Simulation summary

TiTaMnRu (F-43m); r²SCAN; stiffness coefficient c11 467 GPa; stiffness coefficient c12 128 GPa; stiffness coefficient c44 92.5 GPa